Computed values

Compound	Space group	Case	Theory	Result
BiCl6HgNa	P-31c, #163	-	r2SCAN+rVV10	energy above the convex hull 19 meV/atom; atomization energy per atom 2.65 eV atom⁻¹; mass per unit volume 4.38 g/cm3; formation enthalpy with spin-orbit coupling -1.233 eV atom⁻¹
ReW8	I4/mmm, #139	-	HSE12s	atomic volume 16 Å³/atom
Ba3Sb2Sn2	C2/m, #12	-	r2SCAN+rVV10	centre of gravity of the occupied Sb 5s states with respect to the top of the valence band -8.85 eV; Sb 5p electron count per atom (filled states) 4.5; centre of gravity of the occupied Sb 5p states with respect to the top of the valence band -1.86 eV
SrAs	P-62m	at 300 K	r2SCAN+rVV10	median phonon MFP for thermal transport 27 nm; median group speed of heat-conducting phonon modes 2.2 km s⁻¹; τ_median of heat-conducting phonons 12 ps
AgF6NiRu	P-31c, #163	-	r2SCAN+U shifted to the HSE06 gap	calculated absorption edge offset above Eg 0.09 eV; lowest photon energy with direct absorption coefficient α_dir ≥ 10 μm⁻¹ 4.51 eV; linear absorption coefficient (direct transitions, 589 nm) 0.00 per μm; η_max of an ideal 0.5 μm thick solar cell (direct transitions only) 3.2 %
C7H11N3O5	P21, #4	-	r2SCAN+rVV10	hole mass along the b-axis 5.4 m_e; hole effective mass mh* at 9° from [100] 23 m_e; effective hole mass along a direction tilted 9° from the normal to the a–b plane 45 m_e
ordered SnS0.25Se0.5Te0.25	R3m, #160	in the unit cell of Ge4SSe2Te	rSCAN	density of states within about 0.2 eV of the Fermi energy 0.146 states/eV per atom
Sr2InOsO6	P21/c	-	DFT (r2SCAN)	rms displacement of Os along the a axis at 298 K 0.052 Å; rms displacement of Os along the b axis at 298 K 0.053 Å; rms thermal displacement of Os atoms parallel to c at 298 K 0.053 Å; rms displacement of O along the a axis at 298 K 0.087 Å; rms displacement of O along the b axis at 298 K 0.092 Å; rms thermal displacement of O atoms parallel to c at 298 K 0.089 Å